Computed values

When BaNiCr2O8 in R-3 is calculated with r²SCAN+U, the isochoric heat capacity (50 K) is 44 J/(mol K), the isochoric heat capacity (100 K) is 106 J/(mol K), the isochoric heat capacity (200 K) is 179 J/(mol K), the isochoric heat capacity (298 K) is 218 J/(mol K), the isochoric heat capacity (600 K) is 270 J/(mol K) and the isochoric heat capacity (1000 K) is 287 J/(mol K).